Experimental results

Q: What Sommerfeld coefficient has been measured for Nb0.9848O0.0152 (oxygen dissolved in Nb wire)?
A: 6.9 mJ/(mol K²).

Q: What Sommerfeld coefficient has been measured for CeRhSn (P-62m, polycrystal, ZrNiAl type, low-temperature saturation value of C/T)?
A: 290 mJ/(mol K²).

Q: What Sommerfeld coefficient has been measured for Y3Ru4Ge13 (Pm-3n, cubic Pm3n)?
A: 7.1 mJ/(mol K²).

Task: give the experimental result for Zr.
Answer: Sommerfeld coefficient 3 mJ/(mol K²)